MnV3O8 (Cm) was studied in r2SCAN+U, where its volume of the unit cell equals 277.0 Å³ and its number of atoms in the cell equals 24.
MgSc2Ti (P4/mmm) was studied in vdW-DF3-opt2, where its conventional cell volume (4 atoms) equals 85.66 Å³.
Within DFT-r2SCAN, tetragonal Li₂MgCdP₂ (No. 115) is found to have a cell volume V of 110.1 Å³, a number of formula units Z of 1 and a volume per atom of 18.35 Å³.
Within MACE-MPA-0 (machine-learned potential), B20 RuGe is found to have a conventional cell volume (Z = 4) of 117.0 Å³.
zinc-blende SnC (F-43m) was studied in PET-OMAD-S (machine-learned potential), where its volume of the unit cell equals 127.5 Å³, its number of atoms in the cell equals 8 and its volume per atom equals 15.94 Å³.
monoclinic ordered Cs₁.₅Rb₀.₅LiP (No. 6) was studied in DFT-PBEsol, where its unit cell volume (8 atoms) equals 263.7 Å³.
monoclinic ScAsSe₃ (No. 11) was studied in DFT-r2SCAN, where its unit cell volume equals 248.7 Å³, its number of formula units Z equals 2 and its volume per atom equals 24.87 Å³.
monoclinic Cs₄Pb₃GeSb₄ (No. 8) was studied in DFT-PBEsol, where its unit-cell volume (Z = 2) equals 963.3 Å³ and its volume per atom equals 40.14 Å³.
rhombohedral RbTe₂Se₆ (No. 166) was studied in DFT-PBEsol, where its unit cell volume (hexagonal axes, 54 atoms) equals 1826 Å³.
tetragonal Lu₂O(CO₃)₂ (No. 84) was studied in DFT-r2SCAN, where its conventional cell volume (Z = 2) equals 319.2 Å³.
Within SCAN+rVV10, RbLiZnS2 (I-4m2) is found to have a cell volume V (Z = 2) of 209.8 Å³.
Within DFT-r2SCAN, triclinic LaNiCu₂ (No. 2) is found to have a cell volume V (8 atoms) of 136.3 Å³.